Simulation summary

[r²SCAN] GaAl2N3 [Cc, monoclinic], temp. 600 K: κ_ph ∥ a = 41 W m-1 K-1, LTC along the b-axis = 33 W m-1 K-1, LTC along the c-axis = 41 W m-1 K-1
[r²SCAN+rVV10] Ba2ZnSbN [P21/m], at 600 K: lattice thermal conductivity = 1.1 W m-1 K-1, isotopically pure κ_ph = 1.1 W m-1 K-1, lattice contribution to the thermal conductivity with 100 nm grains = 0.93 W m-1 K-1, lattice thermal diffusivity = 0.78 mm²/s, C_V per unit volume = 1.44 MJ/(m³ K), mode-heat-capacity-weighted average anharmonic linewidth as a percentage of frequency = 5.9
[r²SCAN] Ru2ZrSi [Fm-3m], at 300 K: lattice thermal conductivity = 16 W m-1 K-1, isotopically pure κ_ph = 19 W m-1 K-1, lattice contribution to the thermal conductivity with 100 nm grains = 12 W m-1 K-1, lattice thermal diffusivity = 6.3 mm²/s, C_V per unit volume = 2.57 MJ/(m³ K), mode-heat-capacity-weighted average anharmonic linewidth as a percentage of frequency = 0.58
[r²SCAN] BaZn2Si2O7 [Cmcm, orthorhombic], temp. 300 K: lattice thermal conductivity = 2.8 W m-1 K-1, isotopically pure κ_ph = 2.8 W m-1 K-1, lattice contribution to the thermal conductivity with 100 nm grains = 2.0 W m-1 K-1, lattice thermal diffusivity = 1.3 mm²/s, C_V per unit volume = 2.09 MJ/(m³ K), mode-heat-capacity-weighted average anharmonic linewidth as a percentage of frequency = 2.4